DFT results

| compound | space group | case | functional | remark | binding energy of the complex (positive = bound) for N_O[1-] + S_O[2+] -> (N_O–S_O)[1+] [eV] | binding energy of the complex (positive = bound) for N_O[1-] + S_O[0] -> (N_O–S_O)[1-] [eV] |
|---|---|---|---|---|---|---|
| monoclinic HfO2 | P21/c | N on O's site next to S on O's site | PBE0 | a level of N_O–S_O may be missing | 1.92 | 0.13 |